Computed values

compound & symmetry & system & functional & remark & result \\
\hline
half-Heusler ScNiSb & - & O at the Sb position (OSb), at the allowed chemical potentials that minimize its formation energy & r²SCAN with HSE06 band edges & - & formation energy with Fermi level at valence band top (charge +1) 5.37 eV; formation energy with Fermi level at valence band top (charge 0) 5.22 eV; formation energy with Fermi level at valence band top (charge -1) 5.36 eV \\
ordered BeTe₀.₇₅Se₀.₂₅ & #115 & antisite Se on the Te sublattice (SeTe), Wyckoff position 2f (0.5, 0.5, 0.26), growth conditions most favorable for the defect & r²SCAN with HSE06 band edges & - & formation energy with Fermi level at valence band top (charge 0) 0.11 eV \\
herzenbergite (tin monosulfide) & - & antisite S on the Sn sublattice (SSn), at the allowed chemical potentials that minimize its formation energy & r²SCAN+rVV10 with HSE06 band edges & further charges may be stable & formation energy with Fermi level at valence band top (charge +2) 2.25 eV; formation energy with Fermi level at valence band top (charge +1) 2.42 eV; formation energy with Fermi level at valence band top (charge 0) 2.20 eV; formation energy with Fermi level at valence band top (charge -1) 2.75 eV; formation energy with Fermi level at valence band top (charge -2) 3.23 eV \\
ordered Mg₀.₅Cd₀.₅Te & #122 & Li at the Cd position (LiCd), at the allowed chemical potentials that minimize its formation energy & r²SCAN+rVV10 with HSE06 band edges & further charges may be stable & formation energy with Fermi level at valence band top (charge +1) 1.29 eV; formation energy with Fermi level at valence band top (charge 0) 1.05 eV; formation energy with Fermi level at valence band top (charge -1) 1.42 eV \\
Bi₂O₂(SO₄) & #15 & Bi self-interstitial (Biᵢ), at the allowed chemical potentials that minimize its formation energy & r²SCAN with HSE06 band edges & - & formation energy with Fermi level at valence band top (charge +3) -1.21 eV; formation energy with Fermi level at valence band top (charge +2) 1.06 eV; formation energy with Fermi level at valence band top (charge +1) 2.75 eV; formation energy with Fermi level at valence band top (charge 0) 5.95 eV; formation energy with Fermi level at valence band top (charge -1) 9.11 eV \\
delafossite copper scandium oxide & #166 & antisite Sc on the Cu sublattice (ScCu), at the allowed chemical potentials that minimize its formation energy & r²SCAN with HSE06 band edges & - & formation energy with Fermi level at valence band top (charge +2) 1.61 eV; formation energy with Fermi level at valence band top (charge +1) 3.73 eV; formation energy with Fermi level at valence band top (charge 0) 6.16 eV; formation energy with Fermi level at valence band top (charge -1) 9.05 eV; formation energy with Fermi level at valence band top (charge -2) 12.22 eV; formation energy with Fermi level at valence band top (charge -3) 15.86 eV \\
příbramite (CuSbSe2) & Pnma & Se vacancy, site 4c at 0.12 0.25 0.32, in the growth that favours it most & r²SCAN+rVV10 with HSE06 band edges & further charges may be stable & formation energy with Fermi level at valence band top (charge +2) 0.80 eV; formation energy with Fermi level at valence band top (charge +1) 1.70 eV; formation energy with Fermi level at valence band top (charge 0) 1.70 eV \\
BaMg(CO₃)₂ (barium magnesium carbonate) & #148 & F at the O position (FO), at the allowed chemical potentials that minimize its formation energy & r²SCAN with HSE06 band edges & - & formation energy with Fermi level at valence band top (charge +1) -0.89 eV; formation energy with Fermi level at valence band top (charge 0) 2.32 eV; formation energy with Fermi level at valence band top (charge -1) 5.74 eV \\
Mg2TeSe & P3m1 & Te on Se's site, in the growth that favours it most & r²SCAN+rVV10 with HSE06 band edges & Its formation energy is below zero at every Fermi level, so either the crystal takes up this defect in bulk, or a competing phase that would limit it isn't listed & formation energy with Fermi level at valence band top (charge 0) -0.14 eV \\
A-type lanthanum oxide & - & Ca at the La position (CaLa), at the allowed chemical potentials that minimize its formation energy & r²SCAN with HSE06 band edges & further charges may be stable & formation energy with Fermi level at valence band top (charge -1) 2.51 eV \\
ordered In₀.₂₅Ga₀.₇₅N & #8 & Ga self-interstitial (Gaᵢ), μ_i fixed by the host's decomposition phases & r²SCAN with HSE06 band edges & further charges may be stable & formation energy with Fermi level at valence band top (charge +3) 1.35 eV; formation energy with Fermi level at valence band top (charge +2) 3.37 eV; formation energy with Fermi level at valence band top (charge +1) 5.43 eV; formation energy with Fermi level at valence band top (charge 0) 7.59 eV \\
LaPdSbO₆ & #149 & Zr at the La position (ZrLa), μ_i fixed by the host's decomposition phases & r²SCAN with HSE06 band edges & further charges may be stable & formation energy with Fermi level at valence band top (charge 0) 2.36 eV \\
diamond-cubic germanium & #227 & substitutional Ni (NiGe), at the allowed chemical potentials that minimize its formation energy & r²SCAN with HSE06 band edges & further charges may be stable & formation energy with Fermi level at valence band top (charge 0) 1.66 eV; formation energy with Fermi level at valence band top (charge -1) 1.92 eV; formation energy with Fermi level at valence band top (charge -2) 2.50 eV; formation energy with Fermi level at valence band top (charge -3) 3.57 eV \\
ordered Mg₀.₇₅Zn₀.₂₅O & #221 & vacant Zn site (VZn), at the allowed chemical potentials that minimize its formation energy & r²SCAN with HSE06 band edges & further charges may be stable & formation energy with Fermi level at valence band top (charge -1) 3.67 eV; formation energy with Fermi level at valence band top (charge -2) 4.65 eV \\
BaDy₂PdO₅ & #127 & vacant Dy site (VDy), at the allowed chemical potentials that minimize its formation energy & r²SCAN with HSE06 band edges & further charges may be stable & formation energy with Fermi level at valence band top (charge -1) 5.17 eV; formation energy with Fermi level at valence band top (charge -2) 5.34 eV; formation energy with Fermi level at valence band top (charge -3) 6.30 eV \\
anatase TiO2 & I41/amd & Be on Ti's site, in the growth that favours it most & r²SCAN with HSE06 band edges & further charges may be stable & formation energy with Fermi level at valence band top (charge +1) 2.36 eV; formation energy with Fermi level at valence band top (charge 0) 3.92 eV; formation energy with Fermi level at valence band top (charge -2) 6.77 eV \\
Bi₂TeO₆ & #14 & Sb at the Te position (SbTe), μ_i fixed by the host's decomposition phases & r²SCAN with HSE06 band edges & further charges may be stable & formation energy with Fermi level at valence band top (charge +1) 1.34 eV; formation energy with Fermi level at valence band top (charge 0) 1.94 eV; formation energy with Fermi level at valence band top (charge -1) 3.14 eV \\
enargite-type copper selenophosphate & - & Cr at the Cu position (CrCu), 2a position (0, 0.15, 0), optimal growth conditions for forming this defect & r²SCAN with HSE06 band edges & - & formation energy with Fermi level at valence band top (charge +1) 1.94 eV; formation energy with Fermi level at valence band top (charge 0) 1.87 eV; formation energy with Fermi level at valence band top (charge -1) 3.03 eV \\
Sr₆CaHf(BO₃)₆ & #148 & Ho at the Ca position (HoCa), at the allowed chemical potentials that minimize its formation energy & r²SCAN with HSE06 band edges & - & formation energy with Fermi level at valence band top (charge +1) -3.84 eV; formation energy with Fermi level at valence band top (charge 0) 1.30 eV; formation energy with Fermi level at valence band top (charge -1) 7.65 eV \\
Nd(SO₄)(OH) (neodymium hydroxysulfate) & #14 & Hf at the Nd position (HfNd), at the allowed chemical potentials that minimize its formation energy & r²SCAN with HSE06 band edges & - & formation energy with Fermi level at valence band top (charge +1) -1.83 eV; formation energy with Fermi level at valence band top (charge 0) 3.89 eV; formation energy with Fermi level at valence band top (charge -1) 8.58 eV \\
ordered Ba₀.₅Sr₀.₅O & #166 & antisite Sr on the Ba sublattice (SrBa), at the allowed chemical potentials that minimize its formation energy & r²SCAN with HSE06 band edges & Its formation energy is below zero at every Fermi level, so either the crystal takes up this defect in bulk, or a competing phase that would limit it isn't listed & formation energy with Fermi level at valence band top (charge 0) -0.17 eV \\
ordered Hg₀.₂₅Cd₀.₇₅Te & #121 & antisite Te on the Cd sublattice (TeCd), 2b position, fractional coordinates 0, 0, 0.5, optimal growth conditions for forming the defect & r²SCAN+rVV10 with HSE06 band edges & - & formation energy with Fermi level at valence band top (charge +2) 0.81 eV; formation energy with Fermi level at valence band top (charge +1) 0.99 eV; formation energy with Fermi level at valence band top (charge 0) 1.40 eV; formation energy with Fermi level at valence band top (charge -1) 2.52 eV; formation energy with Fermi level at valence band top (charge -2) 3.35 eV \\
Cu2TiTe3 & C2/m & Te vacancy, site 4i at 0.42 0 0.64, in the growth that favours it most & r²SCAN with HSE06 band edges & further charges may be stable & formation energy with Fermi level at valence band top (charge +2) 1.89 eV; formation energy with Fermi level at valence band top (charge +1) 1.87 eV \\
cubic yttrium oxide & - & Pd interstitial (Pdᵢ), at the allowed chemical potentials that minimize its formation energy & r²SCAN with HSE06 band edges & further charges may be stable & formation energy with Fermi level at valence band top (charge -2) 14.13 eV; formation energy with Fermi level at valence band top (charge -3) 19.84 eV; formation energy with Fermi level at valence band top (charge -4) 26.37 eV \\